Task: estimate the r2SCAN result for Mg3MoN4 (space group C2/m, no. 12) (at T = 600 K).
Answer: cutoff frequency for 50% of the phonon heat transport in 100 nm grains 101 cm-1 and cutoff frequency for 90% of the phonon heat transport in 100 nm grains 273 cm-1

Task: estimate the r2SCAN shifted to the HSE06 gap result for Na3Al(PO4)2 (space group C2/m, no. 12).
Answer: threshold energy for direct absorption of 1 per micrometer 7.92 eV, calculated optical absorption onset relative to E_g 1.18 eV, threshold energy for direct absorption of 10 per micrometer 8.83 eV, 589 nm absorption coefficient due to k-conserving transitions 0.00 per μm and photovoltaic efficiency limit of a 0.5 μm film from direct optical transitions 0.0 %

Q: What does r2SCAN with HSE06 band edges give for the TaAl3/c-BN(110) interface (remark: this method failed its lab check)?
A: The n-SBH is 2.73 eV and the p-SBH is 3.05 eV.

Q: What does r2SCAN give for Ta4Ge2C (space group Pbam, no. 55)?
A: The ρλ product along the least favorable axis is 23.6 ×10⁻¹⁶ Ω m².

Task: estimate the r2SCAN+rVV10 result for Nb2MoO8 (space group Cm, no. 8).
Answer: formation enthalpy -2.58 eV per atom

Task: estimate the r2SCAN result for Hf4Nb2Sn3C3 (space group C2/c, no. 15).
Answer: niobium electric field gradient (V_zz) 3.18 ×10²¹ V/m², EFG asymmetry parameter η at the Nb site 0.39, magnitude of C_Q(Nb) 24.6 MHz and highest pure quadrupole resonance frequency of niobium 4.04 MHz

Task: estimate the r2SCAN result for NbPt5Al4 (space group Pmmm).
Answer: volume-specific absorption cross-section σ_abs/V of a small sphere in H₂O (400–700 nm) 19 μm²/μm³ and volume-specific absorption cross-section σ_abs/V of a small sphere in H₂O (700–1350 nm) 5.0 μm²/μm³

Task: estimate the HSE06 result for melt-quenched amorphous Si-Ta-Mg-O (cation ratio Si:Ta:Mg = 58:32:10) (remark: a learned potential made the glass).
Answer: calculated band gap including tail states 5.080 eV

Task: estimate the r2SCAN result for Sr5Nb4O15 (space group P-3c1, no. 165).
Answer: bulk/shear modulus ratio 1.99, speed of sound (longitudinal) 6.37 km/s, transverse elastic wave velocity v_t 3.49 km/s, average sound velocity 3.89 km/s, characteristic Debye temperature Θ 489 K and minimum lattice contribution to the thermal conductivity 1.3 W/m-K

Task: estimate the r2SCAN result for TaRuSi (space group P-62m, no. 189).
Answer: bare conduction-electron plasma energy E_p 2.71 eV, minimum unscreened plasma energy over polarizations 2.18 eV, energy of the lowest plasmon mode 22.54 eV, α_s (opaque sample) 44 %, VLT (10 nm film) 14 % and width of the energy range where the principal components of Re ε differ in sign 0.00 eV

Task: estimate the r2SCAN result for CaPdP (space group P-6m2, no. 187).
Answer: DOS at E_F 0.47 per eV per atom

Q: What does PBEsol give for CrB-type YGe (space group Cmcm, no. 63) (uniaxially strained by -3.6% along [100])?
A: The lowest Γ-point phonon frequency excluding acoustic modes (imaginary reported as negative) is 110.4 cm-1.

Q: What does r2SCAN+U give for a neutral Co vacancy in Sr3CoRuO6 (space group C2/c) (Co-rich)?
A: The total magnetic moment change ΔM is 1 μ_B.

Task: estimate the r2SCAN+U result for La2FePtO6 (space group P-1).
Answer: C24 0.2 GPa, C25 9.3 GPa, C26 18.3 GPa, C34 -2.7 GPa, C35 3.9 GPa and C36 -1.0 GPa

Task: estimate the r2SCAN result for Ag2ZnSiO4 (space group I-4).
Answer: maximum phonon wavenumber 947 cm-1, maximum ω_LO(Γ) 947 cm-1, average phonon frequency 344 cm-1, Debye temperature θ_D from the average phonon frequency 661 K, largest phonon band gap 293 cm-1 and zero-point energy (ZPE) 64.0 meV/atom

Task: estimate the r2SCAN+rVV10 result for BaLa4S6 (space group Cmcm, no. 63).
Answer: mean Ba Bader volume 26.7 Å³, mean La Bader volume 22.1 Å³ and mean S Bader volume 31.4 Å³